Calculated properties

BaCaPd2Ga2 in P-3m1 by DFT-r2SCAN → reflectance (λ = 450 nm) 52 %, reflectance (λ = 550 nm) 68 %, reflectance (λ = 633 nm) 69 %, reflectance (λ = 650 nm) 69 %